Crystal, Space group, System, Functional, Remark, Result
CaFe2Si2, I4/mmm, -, r2SCAN meta-GGA, -, shear modulus 67 GPa; Young's modulus (Y) 162 GPa
tetradymite-type Bi2Te2Se, -, -, r2SCAN+rVV10, -, shear modulus 18 GPa; Young's modulus (Y) 46 GPa
monoclinic C4H10Cl2FeN2, C2/c, -, r2SCAN+rVV10, -, C 2p electron count per atom (filled states) 2.7; C 2p-band center vs. VBM (occupied states) -7.03 eV; Cl 3p electron count per atom (filled states) 5.6; Cl 3p-band center vs. VBM (occupied states) -4.01 eV
triclinic C14H6CrO6S, P-1, -, r2SCAN+rVV10, -, E_hull 350 meV per atom; E_coh 5.54 eV/atom; density 1.76 g cm⁻³
delta′-SrSiO3, P21/c, "Cl on O's site, site 4e at 0.4 0.63 0.55", DD-RSH-CAM, -, (1+/1-) level relative to the valence band maximum 6.97 eV; (1+/1-) level's depth below the conduction band minimum 1.79 eV
rhombohedral Y4Ru2Rh, R-3m, -, r2SCAN meta-GGA, -, density of states at the Fermi level 0.62 per eV per atom
monoclinic Ba3BiSb, P21/c, -, r2SCAN+rVV10, -, elastic constant C46 1.9 GPa
hexagonal LaPtTl, P-62m, -, r2SCAN meta-GGA, -, average atomic basin volume of lanthanum from Bader analysis 21.9 Å³; average atomic basin volume of platinum from Bader analysis 26.8 Å³; average atomic basin volume of thallium from Bader analysis 25.0 Å³
monoclinic Y6N3SeS2, C2/m, -, r2SCAN meta-GGA, -, elastic constant C44 102 GPa; elastic constant C55 76.2 GPa; elastic constant C66 70.3 GPa; elastic constant C15 15.5 GPa; elastic constant C25 -5.9 GPa; elastic constant C35 -8.1 GPa
HfSiS(001)/Ca4Bi2O(001) stack, -, -, r2SCAN+rVV10 with HSE06 band edges, this method failed a lab check: a barrier's change between two metals on one substrate, Schottky barrier Φ_n 1.51 eV; Schottky barrier Φ_p -0.585 eV
orthorhombic Y2TiO5, -, "V_Y center, 4c site (0.14, 0.25, 0.56)", HSE06 hybrid DFT, -, (2-/3-) level relative to the valence band maximum 1.76 eV; (2-/3-) level's depth below the conduction band minimum 3.43 eV
Pna21 ZnSiN2(010) on R-3c TeO3(01-12), -, -, r2SCAN+rVV10, -, W_sep 3.16 J m⁻²; shortest interfacial contact distance 1.66 Å; interface dipole (ID) -2.94 eV
orthorhombic MgAlON, Pca21, valence-band holes, HSE06 with spin–orbit coupling, -, 300 K Seebeck coefficient when doped to 1e+18 carriers per cubic centimeter 630 μV/K; 300 K Seebeck coefficient when doped to 1e+19 carriers per cubic centimeter 432 μV/K; 300 K Seebeck coefficient when doped to 1e+20 carriers per cubic centimeter 234 μV/K; 300 K Seebeck coefficient when doped to 1e+21 carriers per cubic centimeter 57 μV/K
triclinic C14H14ClNO2S, P-1, -, r2SCAN+rVV10, -, enthalpy of formation -0.16 eV/atom
cubic Cd3ZnSe4, P-43m, Se_Cd center, HSE06 hybrid DFT, -, (2+/1+) level relative to the valence band maximum 0.18 eV; (2+/1+) level's depth below the conduction band minimum 1.52 eV; (1+/0) level relative to the valence band maximum 0.50 eV; (1+/0) level's depth below the conduction band minimum 1.20 eV
α-SnO, P4/nmm, Na on Sn's site next to a vacancy of Sn, r2SCAN meta-GGA, -, binding energy (positive means attraction) for Na_Sn¹⁻ + V_Sn²⁻ ⇌ (Na_Sn-V_Sn)³⁻ -0.19 eV
tetragonal La9YSn2, P4/mmm, -, r2SCAN meta-GGA, -, V_zz(Sn) 2.03 ×10²¹ V/m²; EFG asymmetry parameter η at the Sn site 0.00
amorphous Fe–B alloy (66 at.% Fe and 34 at.% B), -, -, r2SCAN meta-GGA, a learned potential made the glass; this method failed its lab check, κ_ph at 300 K 0.88 W/(m K)
In2GaAlSb4, R3m, -, r2SCAN meta-GGA, -, "lowest zone-center optical phonon frequency (negative if imaginary) 31.06 1/cm; lattice thermal conductivity at 300 K, averaged over x, y and z 14.41 W/(m K); in-plane (⊥ c) lattice thermal conductivity at 300 K 15.75 W/(m K); c-axis lattice thermal conductivity at 300 K 11.72 W/(m K); directionally averaged lattice thermal conductivity at 300 K without isotope scattering 14.56 W/(m K)"
Mg2GeSiN4, Pmn21, at 600 K, r2SCAN meta-GGA, -, cubic force at classical thermal amplitudes (% of harmonic) 18; percentage contribution of four-phonon processes to the scattering of heat-carrying phonons 4; coherences' conductivity κ_C as a percentage of total lattice thermal conductivity 2
orthorhombic AgNiSbS3, P212121, -, r2SCAN meta-GGA, -, calculated minimum direct band gap with spin-orbit coupling 0.69 eV
RhPt2, P-3m1, -, r2SCAN meta-GGA, -, elastic constant C11 390 GPa; elastic constant C12 195 GPa; elastic constant C13 162 GPa; elastic constant C33 401 GPa; elastic constant C44 84.7 GPa; elastic constant C14 -24.7 GPa
triclinic Mn5Si4O14, P-1, -, r2SCAN+U, -, E_hull 64 meV per atom; density 3.47 g cm⁻³
tetragonal Y2Sc2Sn2C, I4/mmm, 119Sn nuclear gamma resonance (NGR) spectrum, r2SCAN meta-GGA, -, Sn IS vs. CaSnO3 or SnO2 1.75 mm/s; quadrupole splitting ΔE_Q of Sn 0.11 mm/s; V_zz(Sn) -1.38 ×10²¹ V/m²; EFG asymmetry parameter η at the Sn site 0.00